{"compound": "SnHf2N MAX phase", "space_group": "P63/mmc, hexagonal", "method": "r2SCAN meta-GGA", "unit-cell volume (8 atoms) [Å³]": 132.9}
{"compound": "ZnPt3Ca2", "space_group": "R-3m, rhombohedral", "method": "optB86b-vdW", "unit-cell volume (hexagonal axes, Z = 3) [Å³]": 331.2}
{"compound": "NpP", "space_group": "P63/mmc, hexagonal", "method": "r2SCAN-L", "remark": "doubtful: it relaxed to a cell whose proportions differ from the given one's by over 8%", "unit-cell volume (Z = 2) [Å³]": 100.1, "volume per atom [Å³]": 25.03}
{"compound": "NaO", "space_group": "Pm-3m, cubic", "method": "AM05", "unit-cell volume [Å³]": 22.98, "number of atoms in the cell": 2}
{"compound": "Al10Ni2NbTaTi2", "space_group": "I4/mmm, tetragonal", "method": "DFT (PBEsol)", "unit-cell volume (32 atoms) [Å³]": 480.3}
{"compound": "Ga4NiRu3", "space_group": "R-3m, rhombohedral", "method": "DFT (PBEsol)", "unit-cell volume (hexagonal axes) [Å³]": 314.1, "number of atoms in the cell": 24, "volume per atom [Å³]": 13.09}
{"compound": "AlB2-type TaB2", "space_group": "P6/mmm", "method": "HSE06 hybrid DFT", "unit-cell volume (Z = 1) [Å³]": 27.21}
{"compound": "HfTiO4", "space_group": "P4/mmm", "method": "r2SCAN meta-GGA", "unit-cell volume [Å³]": 60.12, "number of atoms in the cell": 6}